DFT results

Formula & Symmetry & Case & Theory & γ$_{surf}$ [J/m2] \\
\hline
ScZr$_{3}$In$_{3}$ & P6$_{3}$/m & (0001) facet, 4.9 Å thick layer & PET-MAD-S 1.6 (machine-learned potential) & 1.18 \\
Mg$_{3}$Rh$_{4}$Sb & R$\bar{3}$m & (11$\bar{2}$0) facet, outermost layer Mg$_{3}$Rh$_{4}$Sb, subsurface Mg$_{3}$Rh$_{4}$Sb & DFT-r2SCAN & 1.63 \\
Ag$_{2}$ZnSiSe$_{3}$S & Cm & (001) facet & DFT-r2SCAN & 0.40 \\
MgBeTe$_{2}$ & I$\bar{4}$2d & (100) facet & r²SCAN+rVV10 & 0.65 \\
Cd$_{3}$BeTe$_{4}$ & P$\bar{4}$3m & (210) facet & r²SCAN+rVV10 & 0.47 \\
Ru2ErSi2 & I4/mmm & (001) facet & DFT-r2SCAN & 1.64 \\
Zr5AgSn3 & P63/mcm & (10-10) surface, ending in Sn over Zr & DFT-r2SCAN & 1.37 \\